Simulation summary

CuV8O20 in P2/m was studied in r²SCAN, where its formation energy per atom equals -2.37 eV atom⁻¹.